{"compound": "Ca6MgCu22", "space_group": "Fm-3m, cubic", "method": "r2SCAN meta-GGA", "unit cell volume [Å³]": 1835, "number of atoms in the cell": 116, "volume per atom [Å³]": 15.82}
{"compound": "Sr2Pd3AuBi4", "space_group": "P-4m2, tetragonal", "method": "r2SCAN+rVV10", "cell volume V [Å³]": 256.8, "number of formula units Z": 1}
{"compound": "CeS", "space_group": "Fm-3m", "method": "MACE-MPA-0 (machine-learned potential)", "unit cell volume [Å³]": 184.9, "number of atoms in the cell": 8}
{"compound": "NpIn3", "space_group": "Pm-3m, cubic", "method": "SevenNet-l3i5 (machine-learned potential)", "conventional cell volume (Z = 1) [Å³]": 100.2}
{"compound": "LaCoGe3", "space_group": "I4mm, tetragonal", "method": "HISS", "volume of the conventional unit cell (Z = 2) [Å³]": 180.7}
{"compound": "MgCN2", "space_group": "R-3m", "method": "DFT-LDA", "unit cell volume (hexagonal axes) [Å³]": 125.3, "number of formula units Z": 3}
{"compound": "GaAl2As2Sb", "space_group": "I-4m2, tetragonal", "method": "DFT (PBEsol)", "cell volume (Z = 2) [Å³]": 298.9}
{"compound": "Ga2Al3N4As", "space_group": "Imm2, orthorhombic", "method": "MACE-MPA-0 (machine-learned potential)", "unit cell volume (Z = 2) [Å³]": 261.9}